DFT results

La2Si2O7 (#12) by GGA-PBEsol => cell volume V (22 atoms) 320.1 Å³, volume per atom 14.55 Å³
Ca2InTaO6 (P4/mmm) by MACE-MPA-0 (machine-learned potential) => cell volume V (Z = 1) 137.6 Å³, volume per atom 13.76 Å³
Pt3Ni2Al (#65) by r2SCAN meta-GGA (remark: doubtful) => unit cell volume 323.1 Å³, number of atoms in the cell 24
CdZn2Ga (#123) by WC => volume of the unit cell (4 atoms) 69.07 Å³, volume per atom 17.27 Å³
Cd6S5Se (#157) by SevenNet-0 (machine-learned potential) => volume of the unit cell 322.1 Å³, number of formula units Z 1
ZrMoV4 (#216) by HSE06 hybrid DFT => unit cell volume (24 atoms) 359.7 Å³
CdHgZn2O4 (R3m) by SevenNet-0 (machine-learned potential) => cell volume (hexagonal axes) 356.5 Å³, number of atoms in the cell 24, volume per atom 14.85 Å³
Mo2Se3Te (Pmn21) by PBE+D3(BJ) => unit cell volume 250.9 Å³, number of formula units Z 2
SrRu2Sb2 (#139) by r²SCAN+rVV10 => cell volume 223.6 Å³, number of atoms in the cell 10
K2Au3 (#166) by r2SCAN meta-GGA => unit cell volume (hexagonal axes) 819.6 Å³, number of formula units Z 6
Ge2TeS (P4/mmm) by MACE-MPA-0 (machine-learned potential) => unit cell volume 95.26 Å³, number of atoms in the cell 4
NbAu2Ga (Cmmm) by GGA-PBEsol => unit cell volume (Z = 2) 134.0 Å³
LuScTe2BrCl (#25) by HSE06+D3 => conventional cell volume (Z = 1) 191.7 Å³
CsCN5O2 (#9) by r2SCAN meta-GGA => unit cell volume (Z = 4) 599.8 Å³, volume per atom 16.66 Å³
Na2Se (#194) by HSE06+D3 => unit-cell volume 146.5 Å³, number of formula units Z 2
Fr2GeS3 (#12) by r²SCAN+rVV10 => cell volume V (24 atoms) 838.3 Å³